DFT results

Al$_{4}$CO$_{4}$(010)/CrN(100) junction
functional: r2SCAN+rVV10
interface separation energy: 1.10 J m-2
d$_{min}$ (film–substrate): 1.90 angstrom
interface dipole (ID): 0.66 eV

ScAlO$_{3}$(100)/ZnSe(110) junction
functional: r2SCAN+rVV10
interface separation energy: 0.518 J m-2
d$_{min}$ (film–substrate): 2.02 angstrom
interface dipole (ID): -1.04 eV

Ti$_{2}$AlC(0001)/CaF$_{2}$(111) junction
functional: r2SCAN+rVV10
remark: this method failed a lab check: work of separation
interface separation energy: 0.994 J m-2

Pt(111) on GeO2(0001) (quartz structure)
functional: r2SCAN+rVV10
remark: this method failed a lab check: a work of adhesion's change between two substrates
work of interfacial separation per unit area: 0.47 J m-2
work of adhesion (limited to the metal's work of cohesion): 0.47 J m-2
Young–Dupré contact angle: 141 degrees

P213 RhSi(100) on Pmmn Ag3Sn(001)
functional: r2SCAN+rVV10
interface separation energy: 1.87 J m-2
d$_{min}$ (film–substrate): 2.59 angstrom
Φ(film) − Φ(substrate): 0.102 eV

Ag(001)–K2NiF4-type Sr$_{2}$TiO$_{4}$(001) interface
functional: r2SCAN+rVV10
remark: this method failed a lab check: a work of adhesion's change between two substrates
work of interfacial separation per unit area: 0.73 J m-2
work of adhesion (limited to the metal's work of cohesion): 0.73 J m-2
Young–Dupré contact angle: 116 degrees

R-3m RbLuSe2(0001) on I-42d CuInSe2(101)
functional: r2SCAN+rVV10
interface separation energy: 0.376 J m-2
d$_{min}$ (film–substrate): 3.35 angstrom
interface dipole (ID): -3.61 eV

PbSe(100)/tetragonal GeO$_{2}$(100) junction
functional: r2SCAN+rVV10
interface separation energy: 0.44 J m-2
d$_{min}$ (film–substrate): 2.74 angstrom
interface dipole (ID): -0.93 eV

Fm-3m LaS(100) on F-43m BN(100)
functional: r2SCAN+rVV10
remark: this method failed a lab check: work of separation
interface separation energy: 2.79 J m-2

WSe$_{2}$(0001)/ThOTe(001) junction
functional: r2SCAN+rVV10
interface separation energy: 0.287 J m-2
d$_{min}$ (film–substrate): 3.82 angstrom
interface dipole (ID): 0.0511 eV

LaPd$_{3}$(100)/Cs$_{2}$O(0001) junction
functional: r2SCAN+rVV10
remark: this method failed a lab check: work of separation
interface separation energy: 0.73 J m-2

ZrSi(001)/Cs$_{2}$O(0001) junction
functional: r2SCAN+rVV10
remark: this method failed a lab check: work of separation
interface separation energy: 0.418 J m-2

BiI$_{3}$(0001)/InS(010) junction
functional: r2SCAN+rVV10
interface separation energy: 0.12 J m-2
d$_{min}$ (film–substrate): 3.62 angstrom
interface dipole (ID): -0.27 eV

Ni$_{3}$B(001)/V$_{2}$O$_{5}$(001) junction
functional: r2SCAN+rVV10
remark: this method failed a lab check: work of separation
interface separation energy: 1.47 J m-2

Cr(111)/V$_{2}$O$_{5}$(001) junction
functional: r2SCAN+rVV10
remark: this method failed a lab check: work of separation
interface separation energy: 3.86 J m-2

AlSb(110)/CuGaSe$_{2}$(110) junction, fit 2
functional: r2SCAN+rVV10
interface separation energy: 0.632 J m-2
d$_{min}$ (film–substrate): 2.43 angstrom
interface dipole (ID): -0.290 eV